DFT results

[DFT-PBEsol] triclinic KB2BiO6 (space group P-1): volume of the conventional unit cell = 135.4 Å³, number of atoms in the cell = 10
[DFT (r2SCAN)] Ca4NiPt3Ga2 (space group Cm): cell volume V (20 atoms) = 413.4 Å³, volume per atom = 20.67 Å³
[rev-vdW-DF2] stannite-type Cu2ZnGeSe4: unit cell volume = 355.4 Å³, number of atoms in the cell = 16
[r²SCAN+rVV10] hexagonal Li3Ba2EuBi3 (space group P6_3/mcm): unit cell volume = 562.9 Å³, number of atoms in the cell = 18
[DFT (r2SCAN)] K2HgCl4 (space group C2/m): cell volume V (14 atoms) = 408.8 Å³
[hybrid DFT (HSE06)] orthorhombic Mg2MnSe3 (space group Imm2) (remark: not the ground state): volume of the conventional unit cell (Z = 2) = 314.8 Å³
[DFT-PBEsol] monoclinic CoP2O6 (space group C2/c): unit-cell volume = 403.8 Å³, number of formula units Z = 4
[DFT (r2SCAN)] cubic Ni3Cu13 (space group Im-3m): unit cell volume = 358.7 Å³, number of atoms in the cell = 32
[BEEF-vdW] triclinic TaW4Mo (space group P-1): volume of the conventional unit cell (6 atoms) = 98.56 Å³
[DFT-PBE] tetragonal Li3F5 (space group P4_2/m): conventional cell volume = 168.8 Å³, number of formula units Z = 2, volume per atom = 10.55 Å³
[DFT (r2SCAN)] orthorhombic CdHg3Te4 (space group Amm2): cell volume = 567.3 Å³, number of formula units Z = 2
[HSEsol] tetragonal Na2GeN2 (space group I4/mmm): unit cell volume (Z = 2) = 160.1 Å³
[rVV10] monoclinic SnReTe4 (space group C2/m): unit cell volume (Z = 2) = 359.9 Å³
[PET-OMat-S (machine-learned potential)] trigonal Zn3STe2 (space group P3m1): unit cell volume = 158.1 Å³, number of atoms in the cell = 6
[r²SCAN+U] cubic K2CoF6 (space group Fm-3m): volume of the unit cell (36 atoms) = 524.2 Å³
[DFT-PBEsol] triclinic Fe2Co5PtNi4 (space group P-1): volume of the conventional unit cell = 131.9 Å³, number of formula units Z = 1
[PET-MAD-S 1.6 (machine-learned potential)] orthorhombic Ge2STe (space group Pmmn): volume of the unit cell = 197.6 Å³, number of formula units Z = 2
[DFT (r2SCAN)] MgYFe4 (space group F-43m): cell volume V = 377.8 Å³, number of atoms in the cell = 24
[DFT-PBEsol] cubic HfZrH4 (space group Fd-3m): unit-cell volume = 840.9 Å³, number of formula units Z = 16
[DFT (r2SCAN)] monoclinic Ca3LaCr2Ti2O12 (space group Pm): unit cell volume (20 atoms) = 223.0 Å³, volume per atom = 11.15 Å³
[HSEsol] Ca2PdN2 (space group Immm): unit cell volume (10 atoms) = 132.7 Å³
[DFT-PBEsol] rhombohedral BaCaBiBr (space group R-3m): unit cell volume (hexagonal axes, Z = 6) = 916.5 Å³
[DFT-PBEsol] Ta2NbN3 (space group Amm2): unit cell volume = 127.7 Å³, number of formula units Z = 2
[DFT (r2SCAN)] monoclinic NaCu7O4 (space group C2/m): volume of the unit cell (24 atoms) = 326.5 Å³
[DFT-PBEsol] cubic Cs2AuCl (space group Fm-3m): unit cell volume (Z = 4) = 561.3 Å³
[DFT (r2SCAN)] orthorhombic NiCuAg3 (space group Pbcm): unit cell volume (Z = 16) = 1184 Å³
[DFT-PBEsol] tetragonal Ta5Nb (space group P4/mmm): volume of the unit cell = 105.9 Å³, number of formula units Z = 1
[hybrid DFT (HSE06)] monoclinic Ga2Al8P4Sb5As (space group C2): unit cell volume = 991.1 Å³, number of formula units Z = 2
[DFT-PBEsol] tetragonal Ba2AuTlO4 (space group P4/mmm): volume of the unit cell = 154.8 Å³, number of formula units Z = 1
[MACE-MPA-0 (machine-learned potential)] trigonal GaB2N3 (space group P3m1): unit cell volume = 45.60 Å³, number of atoms in the cell = 6
[SevenNet-0 (machine-learned potential)] monoclinic Ag2In2GeO6 (space group C2/m): conventional cell volume (Z = 2) = 340.4 Å³, volume per atom = 15.47 Å³
[r²SCAN+rVV10] CoPtSe4 (space group C2/m): volume of the unit cell = 915.8 Å³, number of formula units Z = 8